Simulation summary

BAsO3 [P-1] was studied in r2SCAN+rVV10 shifted to the HSE06 gap, where its refractive index at 589 nm (at 27° from b) equals 1.75, its refractive index at 589 nm (at 39° from c) equals 1.86 and its refractive index at 589 nm (at 29° from a) equals 1.88.

orthorhombic K$_3$AuI$_2$ [#71] was studied in r2SCAN+rVV10 shifted to the HSE06 gap, where its refractive index at 589 nm (along a) equals 1.96, its refractive index at 589 nm (along b) equals 1.95 and its refractive index at 589 nm (along c) equals 1.95.

monoclinic K$_5$Eu$_2$Si$_4$O$_{13}$F [#11] was studied in r2SCAN shifted to the HSE06 gap, where its refractive index at 589 nm (at 26° from c) equals 1.57, its refractive index at 589 nm (at 24° from a) equals 1.61 and its refractive index at 589 nm (along b) equals 1.62.

Within r2SCAN+rVV10 shifted to the HSE06 gap, triclinic C$_{24}$H$_{28}$N$_2$ [#2] is found to have a refractive index at 589 nm (at 48° from a) of 1.60, a refractive index at 589 nm (at 43° from a) of 2.07 and a refractive index at 589 nm (at 24° from c) of 2.19.

Fe5Sn(PO4)6 [R3] was studied in r2SCAN+U shifted to the HSE06 gap, where its refractive index at 589 nm (across c) equals 1.91 and its refractive index at 589 nm (along c) equals 1.96.

monoclinic Y$_4$N$_2$SeS$_2$ [#12] was studied in r2SCAN shifted to the HSE06 gap, where its refractive index at 589 nm (at 52° from c) equals 2.51, its refractive index at 589 nm (at 14° from a) equals 2.55 and its refractive index at 589 nm (along b) equals 2.57.

Within r2SCAN+rVV10 shifted to the HSE06 gap, BaSrCaBr6 [P-31c] is found to have a refractive index at 589 nm (across c) of 1.76 and a refractive index at 589 nm (along c) of 1.74.

KDySe2 [R-3m] was studied in r2SCAN+rVV10 shifted to the HSE06 gap, where its refractive index at 589 nm (across c) equals 2.47 and its refractive index at 589 nm (along c) equals 2.30.